DFT results

We ran PET-OMAD-S (machine-learned potential) on titanium monosilicide in Cmmm and found that its unit cell volume is 56.37 Å³, its number of formula units Z is 2 and its volume per atom is 14.09 Å³.

We ran DFT (r2SCAN) on CeHf3O8 in P-1 and found that its unit cell volume (24 atoms) is 293.3 Å³.

When Ga3B2SbN3As3 in P31m is calculated with DFT (PBEsol), the unit cell volume is 176.4 Å³, the number of formula units Z is 1 and the volume per atom is 14.70 Å³.

When magnesium arsenate in Cmce is calculated with hybrid DFT (HSE06), the unit cell volume is 559.0 Å³ and the number of atoms in the cell is 52.